HgPbI4 (space group P3m1, #156) by PBE+D3(BJ) -> unit cell volume 232.8 Å³, number of formula units Z 1, volume per atom 38.79 Å³
Pd13Mg3Sb2 (space group I4/mmm, #139) by r2SCAN -> cell volume V (Z = 2) 597.2 Å³
BaAu3Tl3 (space group Pmmn) by PBEsol -> volume of the conventional unit cell (Z = 2) 353.6 Å³, volume per atom 25.26 Å³
Cu3TaSe4 (space group P-43m) by PET-OMAD-S (machine-learned potential) -> conventional cell volume 175.0 Å³, number of atoms in the cell 8